Calculated properties

r2SCAN+rVV10 with HSE06 band edges predicts that AlNbO4(001) with a WSe2(0001) overlayer has a valence offset (film less substrate) of 3.19 eV and a conduction offset (film less substrate) of -0.510 eV.
r2SCAN+rVV10 with HSE06 band edges predicts that ScPdSb(110) with a SiC2N4(110) overlayer has a valence offset (film less substrate) of -1.78 eV and a conduction offset (film less substrate) of 3.38 eV.